Compound & Space group & Theory & Result \\
\hline
Mg4HgSeTe4 & Imm2 & PBEsol & unit-cell volume 643.6 Å³; number of formula units Z 2 \\
Au$_{2}$AgSn & Pm, #6 & PBEsol & unit cell volume (4 atoms) 76.54 Å³; volume per atom 19.14 Å³ \\
fcc Kr & Fm$\bar{3}$m, #225 & r²SCAN+rVV10 & unit-cell volume 173.5 Å³; number of atoms in the cell 4 \\
Rb$_{3}$LaBi$_{2}$S$_{6}$ & C2/m, #12 & r²SCAN+rVV10 & volume of the conventional unit cell 696.0 Å³; number of atoms in the cell 24 \\
TiTa$_{2}$Mn$_{3}$ & P4/mmm, #123 & PET-OMat-S (machine-learned potential) & unit cell volume 83.93 Å³; number of atoms in the cell 6 \\
Pd$_{2}$Pt$_{6}$Ga & Imm2, #44 & PBEsol & volume of the conventional unit cell (Z = 2) 265.3 Å³ \\
LiAlH$_{4}$ & Pbcn, #60 & r²SCAN & volume of the unit cell (Z = 4) 193.0 Å³ \\
NbW$_{2}$MoSi$_{8}$ & Cmmm, #65 & HISS & cell volume V (Z = 2) 322.0 Å³ \\
ZrWN$_{2}$ & P$\bar{6}$, #174 & PBEsol & volume of the conventional unit cell 138.6 Å³; number of formula units Z 3; volume per atom 11.55 Å³ \\
GaB4N5 & P3 & r²SCAN & unit cell volume 414.0 Å³; number of atoms in the cell 60 \\
trigonal LiNbO$_{3}$ & - & PET-OMAD-S (machine-learned potential) & volume of the unit cell (hexagonal axes, Z = 6) 315.6 Å³; volume per atom 10.52 Å³ \\
TiMnFePt & Pmmm, #47 & PBEsol & unit cell volume 53.06 Å³; number of atoms in the cell 4 \\
Cs2HPO4·2H2O & P21/c & r²SCAN & unit cell volume (Z = 4) 762.7 Å³ \\
AuInCl$_{4}$ & C2/m, #12 & PBE+D3 & cell volume 319.5 Å³; number of atoms in the cell 12; volume per atom 26.63 Å³ \\
Ti4Rh & R-3m & r²SCAN & volume of the conventional unit cell (hexagonal axes, Z = 3) 238.5 Å³ \\
PtNi2Cu4 & R3m & PBE & cell volume (hexagonal axes) 259.7 Å³; number of atoms in the cell 21 \\
Sr$_{2}$CuSi$_{3}$ & Fmmm, #69 & r²SCAN & volume of the conventional unit cell 1085 Å³; number of formula units Z 8 \\
TiNb$_{2}$Ga & P4$_{2}$/mmc, #131 & PBE & unit cell volume 136.6 Å³; number of atoms in the cell 8 \\
Ba2FeAuN & P4/mmm & r²SCAN & unit cell volume 125.2 Å³; number of atoms in the cell 5 \\
LiOH & P4/nmm & MS2 & cell volume 53.52 Å³; number of formula units Z 2 \\
AgCd2GaO4 & Ama2 & PBEsol & unit-cell volume 474.3 Å³; number of formula units Z 4 \\
InTlAl$_{3}$Sb$_{5}$ & Imm2, #44 & LDA & conventional cell volume (Z = 2) 614.5 Å³; volume per atom 30.73 Å³ \\
RuIrCo & P3m1, #156 & BEEF-vdW & conventional cell volume (Z = 2) 80.30 Å³ \\
RbRaF$_{6}$ & Pm$\bar{3}$, #200 & PET-MAD-S 1.6 (machine-learned potential) & volume of the conventional unit cell 124.9 Å³; number of formula units Z 1; volume per atom 15.62 Å³ \\